At the r2SCAN level, rhenium disilicide (I4/mmm, No. 139) shows a unit cell volume (Z = 2) of 78.24 Å³ and a volume per atom of 13.04 Å³. According to BEEF-vdW, SrSnSe2 (R-3m, No. 166) has a unit cell volume (hexagonal axes, Z = 3) of 369.3 Å³. At the r²SCAN+rVV10 level, Sr2GeSe4 (P21/m, No. 11) shows a unit cell volume (Z = 2) of 394.9 Å³. According to r2SCAN, Sc4CS2 (Cmmm, No. 65) has a unit cell volume of 258.3 Å³ and a number of atoms in the cell of 14.